Calculated properties

Crystal, Space group, Method, Remark, Result
monoclinic bismuth selenoiodide (BiSeI), "P2₁/m, no. 11", r²SCAN+rVV10, -, unit-cell volume (12 atoms) 433.7 Å³
cubic AuMnSb, "F-43m, no. 216", PBE, not the ground state, conventional cell volume 268.0 Å³; number of formula units Z 4
Cd3InAlO6, R3m, SevenNet-l3i5 (machine-learned potential), -, volume of the unit cell (hexagonal axes) 470.0 Å³; number of formula units Z 3
PbSe, P63mc, r²SCAN+rVV10, -, unit cell volume 255.0 Å³; number of formula units Z 4; volume per atom 31.88 Å³
orthorhombic Fe₅Ag₄Ni, "Pmmm, no. 47", PET-OMat-S (machine-learned potential), -, unit cell volume (Z = 1) 142.6 Å³
rocksalt calcium telluride, "Fm-3m, no. 225", PET-OMat-S (machine-learned potential), -, volume of the conventional unit cell (Z = 4) 262.1 Å³; volume per atom 32.77 Å³
tetragonal Ba₂Ni₃PtP₈, "P-4m2, no. 115", PBEsol, -, unit cell volume 248.2 Å³; number of formula units Z 1; volume per atom 17.73 Å³
Li5AsO, C2/m, r²SCAN+rVV10, -, unit cell volume (Z = 8) 680.4 Å³; volume per atom 12.15 Å³
Li2CuRhO4, P2/m, r2SCAN, -, unit cell volume 74.48 Å³; number of atoms in the cell 8; volume per atom 9.310 Å³
cubic MnRh₂Ga, "Fm-3m, no. 225", r²SCAN+rVV10, -, unit cell volume 215.9 Å³; number of atoms in the cell 16
monoclinic Sc₃BiSe₄Te₂, "Cm, no. 8", LDA, -, cell volume V (Z = 2) 513.9 Å³; volume per atom 25.70 Å³
trigonal RbInBiH, "P3m1, no. 156", HSEsol, -, cell volume V (4 atoms) 120.8 Å³; volume per atom 30.20 Å³
NaLiNb2O6, R3, PET-OMat-S (machine-learned potential), -, cell volume (hexagonal axes) 359.4 Å³; number of formula units Z 3
tetragonal Cu₂BeZn, "P4/mmm, no. 123", r2SCAN, -, volume of the conventional unit cell (4 atoms) 43.92 Å³
montroydite (HgO), Pnma, r²SCAN+D3(BJ)+SOC, -, unit cell volume 130.7 Å³; number of atoms in the cell 8; volume per atom 16.33 Å³
orthorhombic Cd(ClO₃)₂, "Fdd2, no. 43", r²SCAN+rVV10, -, unit cell volume (Z = 8) 921.6 Å³